Computed values

Task: estimate the DFT-HSE06 result for Co3Mg2O8 (P-1).
Answer: magnitude of the largest Co magnetic moment within atomic spheres 0.93 μB and magnitude of the largest O magnetic moment within atomic spheres 0.19 μB

Task: estimate the r2SCAN+rVV10 result for rock-salt LaAs (Fm-3m).
Answer: modulus of rigidity (G) 45.0 GPa, Young modulus 112 GPa, Poisson's ratio ν 0.24, density 6.03 g/cm3, bulk modulus (K) 72.1 GPa and universal anisotropy factor A_U 0.75
Experiment gives it a bulk modulus of 92 GPa.

Q: What does r2SCAN+U give for MnAuF3 (P21/c) (remark: the magnetic order is undecided)?
A: The net magnetic moment μ is 0.83 Bohr magnetons per atom.

Task: estimate the r2SCAN+rVV10 result for Ca2Ni (C2/m).
Answer: net magnetization 0.025 T and spin polarization at the Fermi level -22 %

Q: What does DFT-r2SCAN give for BaZn2Sn2 (P4/nmm)?
A: The λ_e-ph is 0.37, the percentage of the electron-phonon coupling constant λ from the three lowest branches is 22 %, the T_c is 0.00 K, the T_c (anisotropic) is 0.00 K, the phonon-enhanced Sommerfeld coefficient is 3.8 mJ/(K² mol of formula units) and the N_↑(E_F) + N_↓(E_F) is 0.23 per eV per atom.

Q: What does r2SCAN with HSE06 band edges give for Li on the Mg site in MgO10P2Ti2 (P2_1/c) (at the chemical potential limit most favorable to the defect) (remark: further charges may be stable)?
A: The formation energy with the Fermi level at midgap is 0.59 eV.

Q: What does r2SCAN+rVV10 give for AuCl4K2 (P4/mmm)?
A: The m_e* is 7.30 m₀.

Q: What does DFT-r2SCAN give for In5RuSc (P4/mmm)?
A: The scandium electric field gradient (V_zz) is -0.81 ×10²¹ V/m², the (V_xx − V_yy)/V_zz at the Sc site is 0.00, the Sc quadrupolar coupling magnitude is 4.30 MHz, the max. NQR freq. (Sc) is 0.922 MHz, the ruthenium electric field gradient (V_zz) is 1.98 ×10²¹ V/m² and the (V_xx − V_yy)/V_zz at the Ru site is 0.00.

Task: estimate the r2SCAN+U result for Fe3NaO9Pt2 (P6_3/mcm).
Answer: modulus of rigidity (G) 72 GPa and Young modulus 192 GPa

Task: estimate the DFT-r2SCAN result for CuGePSe(01-12) (R3m) (outermost layer CuGe, subsurface PSe and, on the other side, outermost layer PSe, subsurface CuGe).
Answer: mean surface energy γ 0.51 J/m² and mean tensile surface stress averaged over in-plane directions 1.4 N/m

Q: What does DFT-PBEsol give for Se4Ti5 (I4/m) (under 7.5 GPa)?
A: The near-Fermi-level density of states (DOS, window half-width ≈ 0.2 eV) is 0.647 states/eV per atom.

Q: What does r2SCAN+rVV10 give for Mg2P2Se6(0 0 1) (C2/m) (outermost layer 3 Se, subsurface P, from the bulk band edges)?
A: The conduction band minimum below the vacuum level is 3.91 eV.

Q: What does r2SCAN+rVV10 give for Cl6CsNp2 (C2/m)?
A: The m_e* is 23.00 m₀.

Q: What does DFT-r2SCAN give for AlNbPt5 (P4/mmm)?
A: The Al quadrupolar coupling magnitude is 0.862 MHz and the max. NQR freq. (Al) is 0.259 MHz.

Q: What does r2SCAN+rVV10 with HSE06 band edges give for I-42d CuGaS2 (110)/I-42d ZnGeP2 (110) (remark: not checked against measurements)?
A: The valence-band offset (CuGaS2 minus ZnGeP2) is -0.33 eV and the conduction-band offset (CuGaS2 minus ZnGeP2) is -0.01 eV.

Task: estimate the DFT-r2SCAN result for Fe4Ir (I4/mmm).
Answer: modulus of rigidity (G) 91 GPa and Young modulus 237 GPa

Q: What does a dielectric-dependent hybrid with spin–orbit coupling give for the interface of PbHfO3 with Pb0.5Sr0.5HfO3, strained to KTa0.75Nb0.25O3 (001) (remark: this method failed a lab check: barrier for electrons)?
A: The conduction-band offset (Pb0.5Sr0.5HfO3 minus PbHfO3) is 0.772 eV.

Q: What does DFT-r2SCAN give for FrGa3 (I-4m2)?
A: The avg. Bader vol. (Fr) is 36.6 Å³ and the avg. Bader vol. (Ga) is 23.8 Å³.

Task: estimate the a dielectric-dependent hybrid with spin–orbit coupling result for the interface of β-AlGa0.75In0.25O3 with β-Ga1.75Al0.25O3, strained to β-Al1.25Ga0.75O3 (−201) (remark: this method failed a lab check: barrier for holes).
Answer: valence-band offset (β-AlGa0.75In0.25O3 minus β-Ga1.75Al0.25O3) 0.019 eV

Task: estimate the r2SCAN+rVV10 result for B2MoO12Pb6 (Cmcm).
Answer: highest lattice vibrational frequency 1313 cm-1, highest zone-center longitudinal optical phonon frequency 1313 cm-1, ⟨ω_ph⟩ 354 cm-1, first-moment Debye temperature 678 K, largest phonon band gap 259 cm-1 and zero-point energy (ZPE) 65.8 meV atom⁻¹

Q: What does DFT-r2SCAN give for AuIn2Y (Cmcm)?
A: The maximum ρλ over the transport axes is 26.1 ×10⁻¹⁶ Ω m².

Task: estimate the r2SCAN+rVV10 result for Rb2Cu2PuSe4 (C2/m).
Answer: heat of formation -1.19 eV per atom

Q: What does DFT-r2SCAN give for MgO6RuSr2 (Fm-3m)?
A: The net magnetization is 0.19 T and the spin polarization at the Fermi level is 100 %.

Task: estimate the r2SCAN with HSE06 band edges result for interstitial H in CaNb2O4 (Pbcm) (in the growth that favours it most).
Answer: formation energy with the Fermi level at midgap 2.01 eV